First-principles data

CaCrF5 in C2/m, monoclinic, Ni incorporated on the Cr sublattice (Ni_{Cr}) (site 1 of 2), 1 of 4 replaced; TASK; theoretical largest energy gap near the Fermi level 1.617 eV